Calculated properties

Within r2SCAN+U, SrCoRuO6 [P312] is found to have an average electron effective mass of 2.40 mₑ. Cs3KAg2As2 [Pm] was studied in HLE16, where its average electron effective mass equals 0.40 mₑ. Within r2SCAN+U, MnSeO3 [Pnma] is found to have an average electron effective mass of 1.30 mₑ. Within r2SCAN+rVV10, ordered Cs₀.₈K₀.₂Br [I4/mmm, #139] is found to have an average electron effective mass of 0.39 mₑ. stannite Cu2HgSiTe4 [I-42m] was studied in r2SCAN+rVV10, where its average electron effective mass equals 0.15 mₑ. Within r2SCAN+D3(BJ), Mo₃S₅Te [Cm, #8] is found to have an average electron effective mass of 0.72 mₑ. ordered CdPbSe₀.₅Te₁.₅ [Amm2, #38] was studied in BLYP, where its average electron effective mass equals 0.27 mₑ. Within r2SCAN, Y₂O₂Se [P3̄m1, #164] is found to have an average electron effective mass of 0.67 mₑ. Co₃OF₅ [Pmn2₁, #31] was studied in r2SCAN+U, where its average electron effective mass equals 16.00 mₑ. Within r2SCAN+U+rVV10, K₂MoO₃(C₂O₄)·H₂O [P2₁/c, #14] is found to have an average electron effective mass of 2.80 mₑ. Within r2SCAN, Sr₆SnGeNF [F4̄3m, #216] (remark: doubtful: the gap is so narrow that the bands may be inverted) is found to have an average electron effective mass of 0.06 mₑ. Within HSE06, LiTiPtIn [F-43m] is found to have an average electron effective mass of 2.20 mₑ.